Ba2BiNbO6 [R-3, #148] by a calculation of effective masses (r2SCAN on HSE06's structure, without spin-orbit coupling) -> averaged hole mass from the r2SCAN meta-GGA 0.43 mₑ, electron density-of-states effective mass 1.36 mₑ, lightest principal electron mass 0.60 mₑ, maximum directional electron effective mass 0.63 mₑ, energy separation to the next conduction band at the CBM 0.37 eV, hole DOS mass 0.71 mₑ
HgSc2O4 [Fd-3m, #227] by a calculation of effective masses (r2SCAN on HSE06's structure, without spin-orbit coupling) -> averaged hole mass from the r2SCAN meta-GGA 1.51 mₑ, electron density-of-states effective mass 0.29 mₑ, lightest principal electron mass 0.30 mₑ, maximum directional electron effective mass 0.30 mₑ, energy separation to the next conduction band at the CBM 2.27 eV, hole DOS mass 5.40 mₑ
indium gallium zinc oxide [P2/m, #10] by a calculation of effective masses (r2SCAN on HSE06's structure, without spin-orbit coupling) -> averaged hole mass from the r2SCAN meta-GGA 2.30 mₑ, electron density-of-states effective mass 0.23 mₑ, lightest principal electron mass 0.24 mₑ, maximum directional electron effective mass 0.24 mₑ, energy separation to the next conduction band at the CBM 3.18 eV, hole DOS mass 4.26 mₑ [experimental value: ZnInGaO4 (amorphous): electron mass = 0.34 m_e]
LiCdInS2 [P3m1] by a calculation of effective masses (r2SCAN on HSE06's structure, without spin-orbit coupling) -> averaged hole mass from the r2SCAN meta-GGA 0.48 mₑ, electron density-of-states effective mass 0.20 mₑ, lightest principal electron mass 0.21 mₑ, maximum directional electron effective mass 0.21 mₑ, energy separation to the next conduction band at the CBM 2.15 eV, hole DOS mass 0.81 mₑ
delafossite silver aluminate [R-3m, #166] by a calculation of effective masses (r2SCAN on HSE06's structure, without spin-orbit coupling) -> averaged hole mass from the r2SCAN meta-GGA 1.37 mₑ, electron density-of-states effective mass 0.65 mₑ, lightest principal electron mass 0.27 mₑ, maximum directional electron effective mass 1.05 mₑ, energy separation to the next conduction band at the CBM 4.94 eV, hole DOS mass 9.58 mₑ
TlLu2GaS4 [R-3m, #166] by a calculation of effective masses (r2SCAN on HSE06's structure, without spin-orbit coupling) -> averaged hole mass from the r2SCAN meta-GGA 0.35 mₑ, electron density-of-states effective mass 2.36 mₑ, lightest principal electron mass 0.86 mₑ, maximum directional electron effective mass 2.49 mₑ, energy separation to the next conduction band at the CBM 0.44 eV, hole DOS mass 0.39 mₑ
RbCuO [Pnma, #62] by a calculation of effective masses (r2SCAN on HSE06's structure, without spin-orbit coupling) -> averaged hole mass from the r2SCAN meta-GGA 1.00 mₑ, electron density-of-states effective mass 2.50 mₑ, lightest principal electron mass 0.65 mₑ, maximum directional electron effective mass 2.83 mₑ, energy separation to the next conduction band at the CBM 0.42 eV, hole DOS mass 4.40 mₑ